{"compound": "ZrPt6Cu5", "space_group": "Cmmm", "method": "r²SCAN", "minimum platinum–copper bond distance d_min [angstrom]": 2.63, "minimum zirconium–platinum bond distance d_min [angstrom]": 2.72}